Simulation summary

TlIn₃P₂Bi₂ [C2] | PBEsol | unit cell volume 503.1 Å³ | number of formula units Z 2 | volume per atom 31.44 Å³